Simulation summary

formula, space group, case, functional, remark, result, observed
YTeO, "Cmce, No. 64", -, HSE06, -, Debye temperature from elastic wave velocities 268.7 K, -
vertical YOI/BiOI heterostructure of monolayers, -, -, r2SCAN+rVV10, -, adhesion energy 10.7 meV/Å²; interfacial distance 3.83 Å; interfacial dipole shift -0.0116 eV, -
Ag2Au7Zn2 intermetallic, "P-1, No. 2", -, r²SCAN, -, "free-carrier plasma frequency 6.45 eV; v_F,rms 10.1 ×10⁵ m/s; interconnect figure of merit ρλ 12.6 ×10⁻¹⁶ Ω m²; plasma frequency along the direction where it is lowest 5.87 eV; highest plasma frequency ω_p in any direction 6.96 eV; ρλ product along the best axis 10.7 ×10⁻¹⁶ Ω m²", -
tetragonal TiRh, -, uniaxially strained by -3% along [001], LDA, -, "Fermi-surface average of v_F 3.474 10⁵ m/s; σ (uniaxial, tension positive) -3.596 GPa", -
Ga2Te5 (gallium telluride), "Cmc2_1, No. 36", -, r2SCAN+rVV10, -, heat of formation -0.28 eV/atom, -
Sb2TaVO8, "Cm, No. 8", -, MACE-MPA-0 (machine-learned potential), -, highest zone-center phonon frequency of the computed cell 893.1 cm⁻¹, -
RbNb3Se3 (rubidium niobium selenide), "P2_1/m, No. 11", -, r²SCAN, the magnetic order is undecided, magnetization M 0.04 Bohr magnetons per atom, -
YScO3 (yttrium scandium oxide), "P6_3cm, No. 185", -, r²SCAN, -, rigidity modulus 76.1 GPa; elastic modulus (E) 197 GPa; lateral contraction ratio ν 0.30; D_calc 4.52 g cm⁻³; modulus of hydrostatic compression 162 GPa; universal anisotropy factor A_U 0.12, "YScO3 (perovskite, Pnma): density = 4.931 g/cm³ (from unit-cell volume)"